Computed values

1. Cr2SiMoC4 (space group P3m1, no. 156): BLYP (remark: another spin order may be lower) net moment per formula unit 3.92 μB
2. BiSbS3 (space group P21/m, no. 11): r2SCAN meta-GGA net moment per formula unit 0.00 μB
3. Cd2Ti (space group P63/mmc, no. 194): optB88-vdW (remark: another spin order may be lower) total moment μ_tot 1.48 μB per formula unit
4. Nb3MgO6 (space group C2/m, no. 12): r2SCAN meta-GGA net moment 1.0 μB/formula unit
5. HfV2O (space group Cmmm): SOGGA total spin moment 0.41 μB per formula unit
6. manganese ditelluride (space group Cmce, no. 64): SOGGA11 (remark: another spin order may be lower) magnetic moment per formula unit 3.14 μB
7. SnCd2SiP4 (space group I-4, no. 82): r2SCAN meta-GGA net magnetisation per formula unit 0.00 μB
8. Pd2Pt2Fe7Mn3 (space group P4mm, no. 99): GAM (remark: not the ground state) net moment per formula unit 32.06 μB
9. Ta7PbO19 (space group P2, no. 3): r2SCAN meta-GGA net magnetic moment 0.00 μB per formula unit
10. V2CrB6 (space group P6/mmm): GGA-PBEsol (remark: the magnetic order is undecided) magnetic moment 0.00 μB/formula unit
11. Ta2ZnGa2Al3 (space group P-4m2): r2SCAN meta-GGA total spin moment 0.00 μB/formula unit
12. ZrPt2P2 (space group P-3m1): r2SCAN meta-GGA magnetic moment 0.00 μB/formula unit
13. NiW2Ti (space group P42/mmc, no. 131): r2SCAN meta-GGA magnetic moment 0.00 μB/formula unit
14. AlGaF6 (space group Imma, no. 74): r2SCAN meta-GGA total magnetic moment per formula unit 0.00 μB
15. HgNa2O2 (space group Fddd, no. 70): r²SCANh total magnetic moment 0.00 μB per formula unit
16. Ni3VP3 (space group C2/c, no. 15): r²SCAN+rVV10 (remark: the magnetic order is undecided) total magnetic moment per formula unit 0.69 μB